Computed values

Formula, Space group, Functional, Antimony electric field gradient (Vzz) [×10²¹ V/m²], EFG asymmetry parameter η at the Sb site, Magnitude of e²qQ/h at the Sb site [MHz], Sb NQR frequency ν_NQR (highest line) [MHz]
Rh₄Ge₃Sb, "Pm, #6", r2SCAN, -13.7, 0.07, 180, 53.8